Computed values

| formula | space group | case | method | remark | result | lab value |
|---|---|---|---|---|---|---|
| RbTlAgCl6 | C2 | - | DFT-HSE06 | - | calculated VBM–CBM gap 1.66 eV | - |
| I4/mmm ZrH2(101) on Cmcm BaPdS2(010) | - | - | r2SCAN+rVV10 | - | minimum atom–atom distance between film and substrate 2.63 angstrom; interface dipole potential step ΔV 0.87 eV | - |
| Al5As4P | C2, monoclinic | - | r2SCAN+rVV10 | - | atomic volume 22.2 A^3/atom | - |
| KPb | I41/acd, tetragonal | - | DFT-r2SCAN | - | bulk modulus 13 GPa | - |
| AgI2Cl4 | Imm2, orthorhombic | - | r2SCAN+rVV10 | - | exfoliation energy normalised by in-plane area 13.2 meV/Å²; exfoliation energy 86 meV/atom; monolayer density of states at the Fermi level 0.48 per eV per atom; vacuum level shift ΔE_vac across the layer 0.43 eV; M_tot (monolayer) 0.32 μB per formula unit | - |
| AgCuSbO4 | Imma, orthorhombic | - | r2SCAN+U | - | mean Bader atomic volume of silver 18.9 Å^3; mean Bader atomic volume of copper 10.9 Å^3; mean Bader atomic volume of antimony 9.4 Å^3; mean Bader atomic volume of oxygen 12.6 Å^3 | - |
| SrAu2P4 (0 0 1) | Fddd, orthorhombic | terminated by a half-occupied layer of Sr, with AuP2 beneath, from the bulk band edges | DFT-r2SCAN | - | valence band maximum below the vacuum level 2.68 eV | - |
| copper diphosphide | P21/c, monoclinic | - | vdW-DF-cx | - | formation energy from the elements -0.13 eV atom⁻¹ | formation enthalpy -29 kcal/mol (298 K) |
| Na2Zn2O3 | P21/c, monoclinic | - | DFT-r2SCAN | - | electron effective mass m* 0.29 m₀ | - |
| wurtzite-derived Zn2PN3 | - | - | rev-vdW-DF2 | - | atomic volume 10.6 A^3/atom | - |
| ZnV2O2F8 | P-1 | electrons | HSE06 with spin–orbit coupling | The electrons are so heavy that they may hop rather than move in bands, which the calculation assumes | maximum PF/τ at 300 K 8.1 ×10¹⁰ W/(m K² s); maximum PF/τ at 600 K 6.9 ×10¹⁰ W/(m K² s); maximum PF/τ at 900 K 5.2 ×10¹⁰ W/(m K² s) | - |
| C8H8N4O2 | P-1, triclinic | - | r2SCAN+rVV10 | - | mean Bader atomic volume of carbon 8.8 Å^3; mean Bader atomic volume of hydrogen 4.4 Å^3; mean Bader atomic volume of oxygen 16.1 Å^3; mean Bader atomic volume of nitrogen 13.1 Å^3 | - |